First-principles data

Formula	Space group	Method	Result
Sc3OsAl3Si2	P-62m	r2SCAN meta-GGA	ħω_p 2.07 eV; root mean square (RMS) electron velocity on the Fermi surface 3.62 ×10⁵ m/s; figure of merit ρ0λ 42.3 ×10⁻¹⁶ Ω m²; lowest plasma frequency ωp 1.86 eV; ωp,max 2.43 eV; ρλ along the most favorable axis 30.7 ×10⁻¹⁶ Ω m²
Pd2Pt6Cu	P-6m2	r2SCAN meta-GGA	ħω_p 6.95 eV; root mean square (RMS) electron velocity on the Fermi surface 5.10 ×10⁵ m/s; figure of merit ρ0λ 5.92 ×10⁻¹⁶ Ω m²; lowest plasma frequency ωp 3.83 eV; ωp,max 8.07 eV; ρλ along the most favorable axis 4.40 ×10⁻¹⁶ Ω m²
Ta4CuGaC2	P-6m2	r2SCAN meta-GGA	ħω_p 3.19 eV; root mean square (RMS) electron velocity on the Fermi surface 3.63 ×10⁵ m/s; figure of merit ρ0λ 19.7 ×10⁻¹⁶ Ω m²; lowest plasma frequency ωp 2.51 eV; ωp,max 3.48 eV; ρλ along the most favorable axis 16.5 ×10⁻¹⁶ Ω m²
La2Pd5Si2	#123	r2SCAN meta-GGA	ħω_p 3.66 eV; root mean square (RMS) electron velocity on the Fermi surface 4.64 ×10⁵ m/s; figure of merit ρ0λ 18.4 ×10⁻¹⁶ Ω m²; lowest plasma frequency ωp 3.26 eV; ωp,max 3.84 eV; ρλ along the most favorable axis 17.1 ×10⁻¹⁶ Ω m²
LaScAu2	P4/mmm	r2SCAN meta-GGA	ħω_p 4.94 eV; root mean square (RMS) electron velocity on the Fermi surface 5.80 ×10⁵ m/s; figure of merit ρ0λ 12.3 ×10⁻¹⁶ Ω m²; lowest plasma frequency ωp 3.44 eV; ωp,max 5.54 eV; ρλ along the most favorable axis 9.94 ×10⁻¹⁶ Ω m²
Sc2AgIn	#123	r2SCAN meta-GGA	ħω_p 3.77 eV; root mean square (RMS) electron velocity on the Fermi surface 4.00 ×10⁵ m/s; figure of merit ρ0λ 15.0 ×10⁻¹⁶ Ω m²; lowest plasma frequency ωp 3.56 eV; ωp,max 3.88 eV; ρλ along the most favorable axis 14.6 ×10⁻¹⁶ Ω m²
LaAgAuSn	#216	r2SCAN meta-GGA	ħω_p 5.65 eV; root mean square (RMS) electron velocity on the Fermi surface 8.67 ×10⁵ m/s; figure of merit ρ0λ 13.7 ×10⁻¹⁶ Ω m²
Ca3Ni4Ge2	#12	r2SCAN meta-GGA	ħω_p 3.73 eV; root mean square (RMS) electron velocity on the Fermi surface 4.37 ×10⁵ m/s; figure of merit ρ0λ 18.1 ×10⁻¹⁶ Ω m²; lowest plasma frequency ωp 1.32 eV; ωp,max 5.71 eV; ρλ along the most favorable axis 8.99 ×10⁻¹⁶ Ω m²
NiCu3Al4	#123	r2SCAN meta-GGA	ħω_p 6.01 eV; root mean square (RMS) electron velocity on the Fermi surface 8.97 ×10⁵ m/s; figure of merit ρ0λ 13.1 ×10⁻¹⁶ Ω m²; lowest plasma frequency ωp 5.50 eV; ωp,max 6.25 eV; ρλ along the most favorable axis 12.4 ×10⁻¹⁶ Ω m²
LaMg5Ni2	Immm	r2SCAN meta-GGA	ħω_p 4.67 eV; root mean square (RMS) electron velocity on the Fermi surface 5.25 ×10⁵ m/s; figure of merit ρ0λ 13.0 ×10⁻¹⁶ Ω m²; lowest plasma frequency ωp 4.19 eV; ωp,max 5.03 eV; ρλ along the most favorable axis 10.9 ×10⁻¹⁶ Ω m²
Mg2PtNpO8	#65	r2SCAN meta-GGA	ħω_p 0.28 eV; root mean square (RMS) electron velocity on the Fermi surface 0.48 ×10⁵ m/s; figure of merit ρ0λ 359 ×10⁻¹⁶ Ω m²; lowest plasma frequency ωp 0.13 eV; ωp,max 0.40 eV; ρλ along the most favorable axis 221 ×10⁻¹⁶ Ω m²
Sc5Al2As	I4/mcm	r2SCAN meta-GGA	ħω_p 1.79 eV; root mean square (RMS) electron velocity on the Fermi surface 2.04 ×10⁵ m/s; figure of merit ρ0λ 33.7 ×10⁻¹⁶ Ω m²; lowest plasma frequency ωp 1.78 eV; ωp,max 1.83 eV; ρλ along the most favorable axis 33.3 ×10⁻¹⁶ Ω m²
HfTiNbPd	#99	r2SCAN meta-GGA	ħω_p 5.00 eV; root mean square (RMS) electron velocity on the Fermi surface 4.63 ×10⁵ m/s; figure of merit ρ0λ 9.54 ×10⁻¹⁶ Ω m²; lowest plasma frequency ωp 3.88 eV; ωp,max 5.47 eV; ρλ along the most favorable axis 7.97 ×10⁻¹⁶ Ω m²
Sc2TiIn	#63	r2SCAN meta-GGA	ħω_p 1.61 eV; root mean square (RMS) electron velocity on the Fermi surface 1.96 ×10⁵ m/s; figure of merit ρ0λ 38.9 ×10⁻¹⁶ Ω m²; lowest plasma frequency ωp 1.40 eV; ωp,max 1.77 eV; ρλ along the most favorable axis 31.8 ×10⁻¹⁶ Ω m²
TiFe3Co4	#47	r2SCAN meta-GGA	ħω_p 4.04 eV; root mean square (RMS) electron velocity on the Fermi surface 4.61 ×10⁵ m/s; figure of merit ρ0λ 15.4 ×10⁻¹⁶ Ω m²; lowest plasma frequency ωp 3.43 eV; ωp,max 4.50 eV; ρλ along the most favorable axis 13.3 ×10⁻¹⁶ Ω m²
Ti3AlC	#63	r2SCAN meta-GGA	ħω_p 3.64 eV; root mean square (RMS) electron velocity on the Fermi surface 3.27 ×10⁵ m/s; figure of merit ρ0λ 13.0 ×10⁻¹⁶ Ω m²; lowest plasma frequency ωp 1.91 eV; ωp,max 5.07 eV; ρλ along the most favorable axis 7.05 ×10⁻¹⁶ Ω m²
CuSi	#62	r2SCAN meta-GGA	ħω_p 3.05 eV; root mean square (RMS) electron velocity on the Fermi surface 6.10 ×10⁵ m/s; figure of merit ρ0λ 36.0 ×10⁻¹⁶ Ω m²; lowest plasma frequency ωp 2.16 eV; ωp,max 4.11 eV; ρλ along the most favorable axis 21.5 ×10⁻¹⁶ Ω m²
Hf2Co2Pd	#127	r2SCAN meta-GGA	ħω_p 2.62 eV; root mean square (RMS) electron velocity on the Fermi surface 2.70 ×10⁵ m/s; figure of merit ρ0λ 20.8 ×10⁻¹⁶ Ω m²; lowest plasma frequency ωp 2.44 eV; ωp,max 2.71 eV; ρλ along the most favorable axis 19.8 ×10⁻¹⁶ Ω m²
HfPt6In	P4/mmm	r2SCAN meta-GGA	ħω_p 3.52 eV; root mean square (RMS) electron velocity on the Fermi surface 3.89 ×10⁵ m/s; figure of merit ρ0λ 17.4 ×10⁻¹⁶ Ω m²; lowest plasma frequency ωp 3.38 eV; ωp,max 3.59 eV; ρλ along the most favorable axis 17.1 ×10⁻¹⁶ Ω m²
YMg9Zn3	#12	r2SCAN meta-GGA	ħω_p 4.65 eV; root mean square (RMS) electron velocity on the Fermi surface 7.50 ×10⁵ m/s; figure of merit ρ0λ 18.0 ×10⁻¹⁶ Ω m²; lowest plasma frequency ωp 4.00 eV; ωp,max 5.63 eV; ρλ along the most favorable axis 13.1 ×10⁻¹⁶ Ω m²
LaYCo2Ga2	#164	r2SCAN meta-GGA	ħω_p 2.64 eV; root mean square (RMS) electron velocity on the Fermi surface 2.48 ×10⁵ m/s; figure of merit ρ0λ 19.3 ×10⁻¹⁶ Ω m²; lowest plasma frequency ωp 2.27 eV; ωp,max 2.80 eV; ρλ along the most favorable axis 17.7 ×10⁻¹⁶ Ω m²
Mn5Si3	I4/mcm	r2SCAN meta-GGA	ħω_p 2.48 eV; root mean square (RMS) electron velocity on the Fermi surface 2.51 ×10⁵ m/s; figure of merit ρ0λ 22.1 ×10⁻¹⁶ Ω m²; lowest plasma frequency ωp 1.80 eV; ωp,max 3.47 eV; ρλ along the most favorable axis 12.4 ×10⁻¹⁶ Ω m²
YbPdSn	#62	r2SCAN meta-GGA	ħω_p 3.00 eV; root mean square (RMS) electron velocity on the Fermi surface 2.92 ×10⁵ m/s; figure of merit ρ0λ 17.5 ×10⁻¹⁶ Ω m²; lowest plasma frequency ωp 2.55 eV; ωp,max 3.28 eV; ρλ along the most favorable axis 14.2 ×10⁻¹⁶ Ω m²
Co5Ni6Ir	#71	r2SCAN meta-GGA	ħω_p 5.51 eV; root mean square (RMS) electron velocity on the Fermi surface 4.54 ×10⁵ m/s; figure of merit ρ0λ 8.82 ×10⁻¹⁶ Ω m²; lowest plasma frequency ωp 5.40 eV; ωp,max 5.60 eV; ρλ along the most favorable axis 8.49 ×10⁻¹⁶ Ω m²